DFT results

[r2SCAN meta-GGA] Sc5GaAl2 [I4/mcm]: energy above hull = 65 meV/atom, cohesive energy = 4.18 eV/atom, states at Fermi level = 0.90 per eV per atom, unenhanced Sommerfeld coefficient = 16.96 mJ/(mol K²), density = 3.44 g/cm³
[r2SCAN meta-GGA] Sc3SnS6 [R-3]: isochoric heat capacity (50 K) = 47 J/(mol K), isochoric heat capacity (100 K) = 128 J/(mol K), isochoric heat capacity (200 K) = 203 J/(mol K), isochoric heat capacity (298 K) = 227 J/(mol K), isochoric heat capacity (600 K) = 243 J/(mol K), isochoric heat capacity (1000 K) = 247 J/(mol K)
[PBEsol+DMFT] Mn3Co5Pt2 [P3m1]: electronic heat capacity coefficient γ = 92.19 mJ/(mol K²)
[r2SCAN meta-GGA] Gd3Zn11 [Immm]: energy above hull = 0.0 meV/atom, cohesive energy = 2.37 eV/atom, states at Fermi level = 0.44 per eV per atom, unenhanced Sommerfeld coefficient = 14.4 mJ/(mol K²), density = 7.98 g/cm³
[r2SCAN meta-GGA] La3Cu3Zn [Cmcm]: energy above hull = 28 meV/atom, cohesive energy = 3.76 eV/atom, states at Fermi level = 0.91 per eV per atom, unenhanced Sommerfeld coefficient = 15.05 mJ/(mol K²), density = 7.06 g/cm³
[r2SCAN meta-GGA] silver tetrafluoroaurate (AgAuF4) [Fddd]: isochoric heat capacity (50 K) = 46.8 J/(mol K), isochoric heat capacity (100 K) = 81.6 J/(mol K), isochoric heat capacity (200 K) = 115.2 J/(mol K), isochoric heat capacity (298 K) = 130.2 J/(mol K), isochoric heat capacity (600 K) = 144.0 J/(mol K), isochoric heat capacity (1000 K) = 147.6 J/(mol K)
[r2SCAN meta-GGA] YCoNiP2 [I-4m2]: energy above hull = 27 meV/atom, cohesive energy = 5.09 eV/atom, states at Fermi level = 0.36 per eV per atom, unenhanced Sommerfeld coefficient = 4.30 mJ/(mol K²), density = 6.43 g/cm³
[PBEsol+DMFT] TiNb2Mn3 [P4/mmm]: electronic heat capacity coefficient γ = 20.538 mJ/(mol K²)
[r2SCAN meta-GGA] Ti3Rh4Au [R-3m]: energy above hull = 21 meV/atom, cohesive energy = 5.66 eV/atom, states at Fermi level = 0.61 per eV per atom, unenhanced Sommerfeld coefficient = 11.44 mJ/(mol K²), density = 10.51 g/cm³, formation energy with spin-orbit coupling = -0.757 eV/atom
[r2SCAN meta-GGA] Sr2Au4In3Ge [P-4m2]: energy above hull = 61 meV/atom, cohesive energy = 3.39 eV/atom, states at Fermi level = 0.40 per eV per atom, unenhanced Sommerfeld coefficient = 9.4 mJ/(mol K²), density = 9.42 g/cm³, formation energy with spin-orbit coupling = -0.570 eV/atom
[r2SCAN, harmonic] TiVB3 [Cmcm]: vibrational entropy at 298 K by r2SCAN = 50.5 J/(mol K), highest phonon at Γ without the LO shift by r2SCAN = 885 cm⁻¹, most imaginary phonon (negative, or 0 if there is none) by r2SCAN = 0 cm⁻¹, lowest optical phonon at Γ (negative if imaginary) by r2SCAN = 193 cm⁻¹, mean phonon frequency by r2SCAN = 523 cm⁻¹, zero-point energy by r2SCAN = 97.3 meV per atom
[r2SCAN meta-GGA] CaMgAu [Pnma]: isochoric heat capacity (50 K) = 28.5 J/(mol K), isochoric heat capacity (100 K) = 52.8 J/(mol K), isochoric heat capacity (200 K) = 67.8 J/(mol K), isochoric heat capacity (298 K) = 71.4 J/(mol K), isochoric heat capacity (600 K) = 74.1 J/(mol K), isochoric heat capacity (1000 K) = 74.4 J/(mol K)
[r2SCAN meta-GGA] titanium nitride: superconducting gap = 1.8 meV, gap spread = 36 %, London penetration depth = 33 nm, coherence length = 49 nm, Sommerfeld coefficient with phonon enhancement = 3.4 mJ/(K² mol of formula units), states of both spins at Fermi level = 0.41 per eV per atom; vs experimental value: Sommerfeld coefficient 3.3 mJ/(mol K²) (B1, low-temperature specific heat)
[r2SCAN meta-GGA] HfFe4B2 [P42/mnm]: energy above hull = 152 meV/atom, cohesive energy = 5.65 eV/atom, states at Fermi level = 0.48 per eV per atom, unenhanced Sommerfeld coefficient = 7.98 mJ/(mol K²), density = 9.27 g/cm³, formation energy with spin-orbit coupling = -0.307 eV/atom
[r2SCAN meta-GGA] amorphous Zr0.65Ni0.35 (remark: a learned potential made the glass): states at Fermi level = 0.97 per eV per atom, bare Sommerfeld coefficient = 2.8 ×10⁻⁴ k_B/K per atom
[r2SCAN meta-GGA] Sr2MnPd3Sn4 [P-4m2]: energy above hull = 36 meV/atom, cohesive energy = 3.86 eV/atom, states at Fermi level = 0.49 per eV per atom, unenhanced Sommerfeld coefficient = 11.5 mJ/(mol K²), density = 7.22 g/cm³, formation energy with spin-orbit coupling = -0.643 eV/atom
[PBEsol+DMFT] ordered HfTa1.5Nb0.5C3 [P-3m1]: electronic heat capacity coefficient γ = 3.972 mJ/(mol K²)
[r2SCAN meta-GGA] Y8Si3SeS4 [R-3m]: energy above hull = 23 meV/atom, cohesive energy = 5.60 eV/atom, states at Fermi level = 0.22 per eV per atom, unenhanced Sommerfeld coefficient = 8.2 mJ/(mol K²), density = 4.48 g/cm³
[PBEsol+DMFT] ZrTi2Ag3Zn3In3 [Cmm2]: electronic heat capacity coefficient γ = 18.97 mJ/(mol K²)
[r2SCAN meta-GGA] Pd4SnTe [Cmcm]: energy above hull = 100 meV/atom, cohesive energy = 4.02 eV/atom, states at Fermi level = 0.31 per eV per atom, unenhanced Sommerfeld coefficient = 4.44 mJ/(mol K²), density = 10.4 g/cm³, formation energy with spin-orbit coupling = -0.356 eV/atom
[r2SCAN meta-GGA] Ti2AlSn [I-4m2]: energy above hull = 68 meV/atom, cohesive energy = 4.43 eV/atom, states at Fermi level = 0.61 per eV per atom, unenhanced Sommerfeld coefficient = 5.72 mJ/(mol K²), density = 5.68 g/cm³, formation energy with spin-orbit coupling = -0.374 eV/atom
[PBEsol+DMFT] ordered Hf2Zr0.5Ti0.5N [C2/m]: electronic heat capacity coefficient γ = 5.872 mJ/(mol K²)
[r2SCAN meta-GGA] TiRh4In3 [I4/mmm]: energy above hull = 1 meV/atom, cohesive energy = 4.85 eV/atom, states at Fermi level = 0.47 per eV per atom, unenhanced Sommerfeld coefficient = 8.80 mJ/(mol K²), density = 10.44 g/cm³
[r2SCAN meta-GGA] Mg3Zn5Ga6 [Pmmn]: energy above hull = 53 meV/atom, cohesive energy = 2.16 eV/atom, states at Fermi level = 0.28 per eV per atom, unenhanced Sommerfeld coefficient = 9.4 mJ/(mol K²), density = 5.70 g/cm³
[PBEsol+DMFT] TiGe [Cmcm]: electronic heat capacity coefficient γ = 2.658 mJ/(mol K²)
[PBEsol+DMFT] PtRh [R-3m]: electronic heat capacity coefficient γ = 9.436 mJ/(mol K²)
[r2SCAN meta-GGA] WFe2 [P63/mmc]: isochoric heat capacity (50 K) = 15.0 J/(mol K), isochoric heat capacity (100 K) = 39.6 J/(mol K), isochoric heat capacity (200 K) = 61.5 J/(mol K), isochoric heat capacity (298 K) = 68.1 J/(mol K), isochoric heat capacity (600 K) = 73.2 J/(mol K), isochoric heat capacity (1000 K) = 74.1 J/(mol K)
[first-order quasi-harmonic phonons in HSE06 (with r2SCAN's k-mesh correction)] CaYCu4Si4 [P4/mmm]: mean linear thermal expansion at 300 K by HSE06 = 12.9 10⁻⁶/K, mean linear thermal expansion from 300 to 1000 K by HSE06 = 13.8 10⁻⁶/K, mean Grüneisen parameter at 300 K by HSE06 = 1.68, thermal pressure coefficient at 300 K by HSE06 = 3.95 MPa/K, Reuss bulk modulus at 300 K by HSE06 = 99.4 GPa, heat capacity at constant pressure at 300 K by HSE06 = 232 J/(mol K)
[PBEsol+DMFT] Ti4InO2S [P-6m2], keeping the Ti4InN2S lattice: electronic heat capacity coefficient γ = 19.752 mJ/(mol K²)
[r2SCAN meta-GGA] Fe5ZnAl2 [I4/mmm]: energy above hull = 125 meV/atom, cohesive energy = 4.05 eV/atom, states at Fermi level = 0.79 per eV per atom, unenhanced Sommerfeld coefficient = 14.96 mJ/(mol K²), density = 6.67 g/cm³
[r2SCAN meta-GGA] Ba3Pd3Sn2 [Pnma]: energy above hull = 26 meV/atom, cohesive energy = 3.88 eV/atom, states at Fermi level = 0.47 per eV per atom, unenhanced Sommerfeld coefficient = 8.80 mJ/(mol K²), density = 6.68 g/cm³, formation energy with spin-orbit coupling = -0.760 eV/atom
[r2SCAN+U] Ti5NbO12 [C2/m]: energy above hull = 13 meV/atom, states at Fermi level = 0.29 per eV per atom, unenhanced Sommerfeld coefficient = 12.4 mJ/(mol K²), density = 4.51 g/cm³